{"compound": "P63/mmc Ti2AlN(10-10) on F-43m LuNiSb(110)", "method": "r2SCAN+rVV10", "closest atomic contact across the interface [Å]": 2.51, "interface dipole (ID) [eV]": 0.23}